Simulation summary

formula, space group, theory, result
Na3AcNp2Te6, "C2/m, monoclinic", r2SCAN+rVV10, cell volume (24 atoms) 814.3 Å³
Sn2HfSiO8, "Cmmm, orthorhombic", r2SCAN+rVV10, unit cell volume 263.1 Å³; number of formula units Z 2
TiRu2NiAl2, "Cmmm, orthorhombic", r2SCAN+rVV10, unit cell volume 157.2 Å³; number of formula units Z 2; volume per atom 13.10 Å³
LiAg, "I41/amd, tetragonal", PET-MAD-S 1.6 (machine-learned potential), volume of the unit cell 132.1 Å³; number of atoms in the cell 8; volume per atom 16.51 Å³
KTlCoO2, "C2/c, monoclinic", PBE+U, unit-cell volume (Z = 4) 516.2 Å³; volume per atom 25.81 Å³
RhPt3Pd2, "P4/mmm, tetragonal", DFT-PBEsol, unit cell volume 87.40 Å³; number of atoms in the cell 6; volume per atom 14.57 Å³
τ-Co23B6, -, DFT-r2SCAN, unit-cell volume 1111 Å³; number of formula units Z 4; volume per atom 9.580 Å³
K2CrSi3O9, P1, PBE+U, cell volume (Z = 2) 436.5 Å³; volume per atom 14.55 Å³
Nb8V, C2/m, DFT-r2SCAN, volume of the unit cell 314.8 Å³; number of formula units Z 2
La8SnAs5, I-4, r2SCAN+rVV10, cell volume (Z = 2) 800.5 Å³; volume per atom 28.59 Å³
Sr2VMoO6, "P21/c, monoclinic", r2SCAN+U, unit cell volume 243.2 Å³; number of atoms in the cell 20
CuGeF6, "P-1, triclinic", DFT-HSE06, volume of the conventional unit cell 100.4 Å³; number of atoms in the cell 8; volume per atom 12.56 Å³
KSrCrF6, "R3, rhombohedral", r2SCAN+U, "conventional cell volume (hexagonal axes, 27 atoms) 462.2 Å³"
Ga3AlPAs3, Pmm2, DFT-PBEsol, cell volume (8 atoms) 176.4 Å³
Sc3O, P6322, DFT-r2SCAN, cell volume V 144.1 Å³; number of atoms in the cell 8
ScTiCu4SiAl, "P4/mmm, tetragonal", rMS-RPBEl, conventional cell volume (8 atoms) 110.1 Å³; volume per atom 13.76 Å³
V3TeCl7, "P3m1, trigonal", r2SCAN+U+rVV10, volume of the conventional unit cell 268.5 Å³; number of formula units Z 1; volume per atom 24.41 Å³
LaPt5, "P6/mmm, hexagonal", PET-OMAD-S (machine-learned potential), cell volume V 110.6 Å³; number of atoms in the cell 6
Mg2TaN3, "Imm2, orthorhombic", DFT-r2SCAN, cell volume 125.0 Å³; number of atoms in the cell 12
WLi, "Pmma, orthorhombic", SevenNet-l3i5 (machine-learned potential), conventional cell volume 60.97 Å³; number of atoms in the cell 4
wurtzite cadmium(II) telluride, "P63mc, hexagonal", DFT (LDA), unit cell volume 133.9 Å³; number of formula units Z 2; volume per atom 33.47 Å³
MgCdZn5Se7, "R3m, rhombohedral", DFT (LDA), "unit cell volume (hexagonal axes, 42 atoms) 961.5 Å³"
NbReTe4, "P-6m2, hexagonal", rev-vdW-DF2, volume of the unit cell (Z = 1) 155.3 Å³; volume per atom 25.88 Å³
La4N3, "Pm-3m, cubic", DFT-PBEsol, conventional cell volume (7 atoms) 141.8 Å³; volume per atom 20.25 Å³